First-principles data

[r2SCAN+rVV10] SnBi3 (space group Pmm2): lightness in the CIE L*a*b* color space = 93, CIELAB a* = 0.00, CIELAB b* = 0.00, C* (CIELAB color) = 0.00